DFT results

According to PBEsol+U, CsRb2MnO4 (space group I-4) (on the lattice of CsRb2ReO4) has a largest spin moment on one atom of 1.875 μB.